DFT results

tetragonal BaNi2P4 by GGA-PBEsol -> conventional cell volume 240.2 Å³, number of atoms in the cell 14
fcc palladium by GGA-PBE -> unit cell volume 61.07 Å³, number of atoms in the cell 4